First-principles data

NiSi–Si(001) interface; r²SCAN; interface energy: 1.37 J/m^2
CuBaP [P-6m2, no. 187]; r2SCAN + spin-orbit coupling; valence-band spin splitting: 0.00 meV; spin splitting of the conduction band: 47 meV
Fe3W2Si [P63/mmc, no. 194]; r²SCAN; logarithmic derivative of the magnetic moment with respect to volume: 1.29; incompressibility K: 237 GPa
4H-SiC [P63mc], C on Si's site next to F on C's site; HSE; metastable (-3/-2) CTL above the VBM: 3.08 eV; metastable (-3/-2) CTL below the CBM: 0.06 eV
Ga2Ir4SrGe4 [I-42m, no. 121]; GGA-PBEsol; shear modulus (VRH average): 85.75 GPa; VRH Young's modulus: 216.6 GPa; elastic modulus C11: 260.1 GPa; elastic modulus C12: 67.08 GPa; elastic modulus C13: 108.5 GPa; elastic modulus C33: 292.9 GPa
V2TiSi2C5 [P3m1, no. 156]; GGA-PBEsol; wavenumber of the lowest-lying optical phonon at the Brillouin zone centre (negative if imaginary): 66.73 cm⁻¹
Mo(110) coating on Mo-ended CuAl2-structured Mo2B(001); r2SCAN+rVV10; interface separation energy: 5.65 J/m^2; metal–substrate work of adhesion Wa (not exceeding 2σ_metal): 5.65 J/m^2; Young–Dupré contact angle: 48 °; interface distance d_int: 2.26 Å
Zn3K6F14 [P3, no. 143]; r²SCAN; ΔE_hull: 76 meV/atom; cohesive energy of the solid: 3.52 eV per atom; ρ: 2.86 g/cm³